DFT results

derived from AMSET without the carriers' screening of phonons (r2SCAN's bands fitted to HSE06's, with spin-orbit coupling), and from the phonons' Boltzmann equation (r2SCAN+rVV10) gives CuHg2AlTe4 (Pmn2_1) a ZT at optimal n-type doping (T = 300 K, calculated κL) of 0.09.